Simulation summary

r²SCAN gives CsAsCl6 [R-3m] a unit cell volume (hexagonal axes, Z = 3) of 738.5 Å³ and a volume per atom of 30.77 Å³.
r²SCAN gives Sn2In2Ag3 [C2/m] a unit cell volume (Z = 2) of 324.9 Å³.
r²SCAN predicts that α-chromia has a unit cell volume (hexagonal axes, 30 atoms) of 288.9 Å³.
r2SCAN+rVV10 predicts that Bi3Yb4 [I-43d] has a unit cell volume of 838.3 Å³ and a number of formula units Z of 4.